Formula & Symmetry & Theory & Volume of the unit cell (Z = 1) [Å³] \\
\hline
Pb$_{2}$InSc & P4/mmm & r2SCAN & 103.2 \\